HSE06 gives a vacancy of Ca next to interstitial F in CaF2 (Fm-3m) (remark: v_Ca–F_i(-3) may not be converged; shallow levels aren't counted) a min. stable charge state of -3 e.